DFT results

Compound, Space group, Functional, Result
MoNa5O5, "C2/m, monoclinic", r2SCAN+U, closest Mo–O contact distance 1.90 angstrom; closest Na–O contact distance 2.23 angstrom
SmPmCe2N4, "P2/m, monoclinic", DFT (r2SCAN), closest Ce–N contact distance 2.51 angstrom; closest Sm–N contact distance 2.55 angstrom; closest Pm–N contact distance 2.56 angstrom
CoNiCuO4, "C2/m, monoclinic", r2SCAN+U, closest Cu–O contact distance 1.86 angstrom; closest Co–O contact distance 1.90 angstrom; closest Ni–O contact distance 1.94 angstrom
Fe2NbSc, "P4/mmm, tetragonal", DFT (r2SCAN), closest Nb–Fe contact distance 2.61 angstrom; closest Sc–Fe contact distance 2.77 angstrom
MnTaWO6, P42nm, r2SCAN+U, closest W–O contact distance 1.91 angstrom; closest Ta–O contact distance 1.95 angstrom; closest Mn–O contact distance 2.09 angstrom
Re2ThK2N6, "C2/m, monoclinic", DFT (r2SCAN), closest Re–N contact distance 1.76 angstrom; closest Th–N contact distance 2.41 angstrom; closest K–N contact distance 2.99 angstrom
Pu2KO7, "Pm, monoclinic", r2SCAN+U, closest Pu–O contact distance 1.77 angstrom; closest K–O contact distance 2.75 angstrom
MgYTe2, "Amm2, orthorhombic", r2SCAN+rVV10, closest Mg–Te contact distance 2.80 angstrom; closest Y–Te contact distance 3.12 angstrom